DFT results

Task: estimate the DFT-PBE result for GeNbCSn [Pmm2].
Answer: unit cell volume (Z = 1) 83.16 Å³

Q: What does DFT (r2SCAN) give for Hf$_{3}$ZrCN$_{3}$ [Pmmm]?
A: The unit cell volume is 94.94 Å³ and the number of atoms in the cell is 8.

Task: estimate the DFT (r2SCAN) result for NaNbMoO$_{6}$ [P2$_{1}$].
Answer: unit cell volume 461.2 Å³ and number of formula units Z 4

Q: What does r2SCAN+rVV10 give for Ca2SBr2 [R-3m]?
A: The unit cell volume (hexagonal axes, 15 atoms) is 420.8 Å³.